Compound & Space group & Method & Energy relative to the C2 order [meV/atom] \\
\hline
CoAlCl6 & #12 & r2SCAN+rVV10 & -0.019 \\